Calculated properties

germanium oxide (Fdd2, no. 43); r²SCAN; formation energy: -1.66 eV/atom; vs experiment: GeO2 (phase not stated): formation enthalpy -580 kJ/mol (298 K)
BeZnPo2 (I-42d, no. 122); HSE06+D3; formation energy: -0.18 eV/atom
Ca2OTe (P4/nmm, no. 129); LDA; formation energy: -2.49 eV/atom
Hf3NiIr2Zn2Al (Amm2, no. 38); r²SCAN; formation energy: -0.74 eV/atom
Ga4OSe4 (P2/m, no. 10); r²SCAN; formation energy: -0.90 eV/atom
ytterbium sesquisulfide (Pnma, no. 62); r²SCAN; formation energy: -2.01 eV/atom
In2Ga3AsBi4 (R3m, no. 160); MACE-MPA-0 (machine-learned potential); formation energy: 0.01 eV/atom
BaSrSeTe (R3m); PBEsol; formation energy: -1.90 eV/atom